Calculated properties

crystal & symmetry & case & method & remark & result \\
\hline
Li2MgHfNb2W3O18 & P3 & - & r2SCAN & - & electronic part of the relative permittivity (ε$_{el}$) 4.89; lowest optical phonon frequency ω$_{opt}$(Γ) 67 1/cm; highest phonon frequency at Γ with the non-analytical term correction 985 1/cm; average frequency ω$_{avg}$ of the polar lattice vibrations 163 1/cm \\
YSc$_{6}$Mg & P-6m2 & - & r2SCAN & - & enthalpy of formation 0.06 eV atom⁻¹ \\
GaAl$_{3}$O$_{6}$ & P-1 & silicon on the gallium site, in the growth limit that most favours this defect & r2SCAN with HSE06 band edges & further charges may be stable & energy of formation for net charge +1 with the electron chemical potential at the VBM -3.04 eV; energy of formation for net charge -1 with the electron chemical potential at the VBM 9.22 eV \\
Rb$_{2}$CaMgBr$_{6}$ & Fm-3m & - & r2SCAN+rVV10 & - & principal EFG component V$_{zz}$ at the Rb site 0.00 ×10²¹ V/m²; principal EFG component V$_{zz}$ at the Ca site 0.00 ×10²¹ V/m²; principal EFG component V$_{zz}$ at the Mg site 0.00 ×10²¹ V/m²; principal EFG component V$_{zz}$ at the Br site 12.3 ×10²¹ V/m²; quadrupole asymmetry parameter for bromine 0.00; Br NQCC (absolute value) 91.9 MHz \\
Nb$_{5}$Ru$_{6}$Sn & Immm & - & r2SCAN & - & ε″ (interband, 0.5 eV) 53; ε″ (interband, 0.75 eV) 38; ε″ (interband, 1 eV) 38; ε″ (interband, 1.25 eV) 42; ε″ (interband, 1.5 eV) 37; ε″ (interband, 2 eV) 33 \\
Sr$_{2}$Ca$_{2}$Bi$_{2}$Se & I4/mmm & - & r2SCAN+SOC & The undoped crystal's own electrons and holes change the coefficient by 10 μV/K or more up to 10¹⁸ per cm³ at 900 K, and the second set's often at heavier doping and lower temperature too. Those values hang on the gap, and on giving electrons and holes the same relaxation time. r2SCAN usually makes a gap too narrow. HSE06 gives these bands a gap of 0.48 eV & intrinsic S$_{aa}$(300 K) -590 μV/K; intrinsic S$_{aa}$(600 K) -267 μV/K; intrinsic S$_{aa}$(900 K) -144 μV/K; thermopower S (undoped, c direction, 900 K) 242 μV/K \\
TeSe$_{5}$ & C2 & fluorine on the selenium site, growth environment most conducive to this defect, lattice site 4c (0.11, 0.62, 0.82) & r2SCAN+rVV10 with HSE06 band edges & - & energy of formation for net charge +1 with the electron chemical potential at the VBM 0.95 eV; energy of formation for net charge 0 with the electron chemical potential at the VBM 1.27 eV; energy of formation for net charge -1 with the electron chemical potential at the VBM 2.08 eV \\
CdAsP & I2$_{1}$2$_{1}$2$_{1}$ & - & r2SCAN+rVV10 & - & degree of elongation of the equilibrium particle shape 1.06; ECS flatness 1.05; area fraction of the dominant facet family in the Wulff shape 51 %; area-weighted mean surface energy from the Wulff construction 0.73 J/m²; formation energy of a 5-nanometer particle 0.008 eV atom⁻¹; sphericity Ψ of the equilibrium particle shape 0.93 \\
Bi3TaO7 & C2221 & (010) surface, ending in O (out of 4 O) over 2 Bi, 3 O (out of 4 O) and 2 O, from the bulk band edges & r2SCAN & - & conduction band minimum below the vacuum level 2.34 eV \\
Ir$_{3}$GaC & Pm-3m & - & AM05 & - & DOS near E$_{F}$ (about ±0.2 eV) 0.759 states/eV per atom \\
C$_{16}$H$_{30}$Si$_{2}$ & P-1 & - & r2SCAN+rVV10 & - & electron DOS effective mass 15 mₑ; N$_{c}$ at 300 K 1.5e+21 per cm³; gap to the next-higher conduction band 0.52 eV; valence-band hole effective mass 5.6 mₑ; density of states effective mass of holes 4.9 mₑ; effective density of states in the valence band at 300 K 2.7e+20 per cm³ \\
Cs$_{3}$AmF$_{8}$ & I4/mmm & - & r2SCAN shifted to the HSE06 gap & - & calculated absorption edge offset above E$_{g}$ 0.64 eV; optical absorption edge at 10 μm⁻¹ (direct transitions only) 3.36 eV; α$_{dir}$(589 nm) 0.00 per μm; ideal solar conversion efficiency of a 0.5 micron thick PV cell without phonon-assisted absorption 3.1 % \\
ZrNi$_{15}$Sn$_{4}$ & P4/mmm & - & r2SCAN & metallic, and in good metals electrons carry most of the heat & bulk-to-shear modulus ratio 2.18; compressional wave velocity 5.62 km s⁻¹; S-wave velocity V$_{S}$ 3.00 km s⁻¹; mean acoustic wave velocity 3.35 km s⁻¹; Debye temp. 428 K; glass limit of κ$_{lat}$ 1.2 W/mK \\
Cu$_{3}$Al & P6$_{3}$/mmc & - & MS-PBEl & - & volume 12.0 Å³/atom \\
Cd$_{3}$ZnS$_{3}$Te & P3m1 & +1% axial strain in the [11-20] direction & HSE06 & - & calculated lowest direct band-gap energy E$_{dir}$ 0.623 eV \\
BiCrHfO6 & P42nm & - & HSE06 & - & calculated lowest direct bandgap 2.48 eV; calculated band gap with SOC 2.50 eV \\
Al3Se4 & C2/m & - & rev-vdW-DF2 & - & volume 21.3 Å³/atom \\
Cs$_{2}$PdS$_{2}$ & Immm & - & WC & - & calculated bandgap energy 0.97 eV \\
Sr$_{3}$MgGeN$_{4}$ & Pnna & - & r2SCAN & - & mean Sr Bader volume 18.1 Å3; mean Mg Bader volume 5.4 Å3; mean Ge Bader volume 9.7 Å3; mean N Bader volume 19.5 Å3 \\
ZnIn$_{2}$S$_{4}$ & - & two-dimensional crystal & PBEsol & doubtful & WF 6.50 eV \\
Be(H$_{2}$PO$_{2}$)$_{2}$ & P4$_{1}$2$_{1}$2 & - & r2SCAN+rVV10 & - & calculated bandgap energy 6.43 eV \\
Cd$_{2}$SeS & P-4m2 & - & r2SCAN+rVV10 & - & principal EFG component V$_{zz}$ at the Cd site -1.04 ×10²¹ V/m²; quadrupole asymmetry parameter for cadmium 0.87; principal EFG component V$_{zz}$ at the Se site 2.99 ×10²¹ V/m²; quadrupole asymmetry parameter for selenium 0.00; principal EFG component V$_{zz}$ at the S site -1.38 ×10²¹ V/m²; quadrupole asymmetry parameter for sulfur 0.00 \\
AuZn$_{3}$ & Pm-3n & neutral vacant zinc site, under zinc-rich conditions & r2SCAN & - & formation energy before relaxation 0.56 eV \\
Al$_{4}$TiO$_{8}$ & C2/m & fluorine on the oxygen site, Wyckoff site 4i, x = 0.17, y = 0, z = 0.23 & r2SCAN with HSE06 band edges & further charges may be stable; Its formation energy is below zero at every Fermi level, so either the crystal takes up this defect in bulk, or a competing phase that would limit it isn't listed & (0/+) charge transition level above the VBM 3.26 eV; (0/+) charge transition level below the CBM 0.92 eV \\
La3Ni2Ga7 & R-3m & - & r2SCAN & - & Fermi-level DOS projected onto La 5d orbitals (per eV per La atom) 0.63; Fermi-level DOS projected onto La 4f orbitals (per eV per La atom) 0.081; Fermi-level DOS projected onto Ni 3d orbitals (per eV per Ni atom) 0.47; Fermi-level DOS projected onto Ga 4s orbitals (per eV per Ga atom) 0.036; Fermi-level DOS projected onto Ga 4p orbitals (per eV per Ga atom) 0.27 \\
Ag2In4Ni2Bi3Sb & C2 & - & r2SCAN & - & average bond length from Bi to its 15 closest atoms 3.390 Å; average bond length from Sb to its 15 closest atoms 3.335 Å \\
LaB$_{2}$C & Pbam & - & r2SCAN & - & reflectivity for light of wavelength 450 nm 35 %; reflectivity for light of wavelength 550 nm 40 %; reflectivity for light of wavelength 633 nm 41 %; reflectivity for light of wavelength 650 nm 41 % \\
La (111) (Fm-3m)/ThSiO$_{4}$ (100) (I4$_{1}$/amd) interface & - & - & r2SCAN+rVV10 & - & shortest interatomic distance across the interface 2.68 Å; interface dipole potential step ΔV 0.59 eV \\
AuFe$_{2}$CrN & P4/mmm, #123 & - & PBEsol & - & DOS near E$_{F}$ (about ±0.2 eV) 0.996 states/eV per atom; near-E$_{F}$ spin polarization -35.57 %; max. atomic spin moment m$_{s}$ 2.237 μ_B; atomic orbital magnetic moment (most magnetic element) 0.055 μ_B \\
Ba$_{2}$Pt$_{4}$In$_{3}$Sn & P-4m2 & - & r2SCAN & - & ε″ (interband, 0.5 eV) 73; ε″ (interband, 0.75 eV) 36; ε″ (interband, 1 eV) 39; ε″ (interband, 1.25 eV) 31; ε″ (interband, 1.5 eV) 23; ε″ (interband, 2 eV) 14 \\
La4IrCu2Si3HI & R3m & - & r2SCAN & - & area-weighted mean surface energy from the Wulff construction 0.56 J/m²; area fraction of the dominant facet family in the Wulff shape 62 %; ECS flatness 3.51; degree of elongation of the equilibrium particle shape 1; sphericity Ψ of the equilibrium particle shape 0.72; formation energy of a 5-nanometer particle -0.743 eV atom⁻¹ \\
CoIrSb$_{2}$ & P-3m1 & - & r2SCAN & - & ε″ (interband, 3 eV) 11; ε″ (interband, 5 eV) 12 \\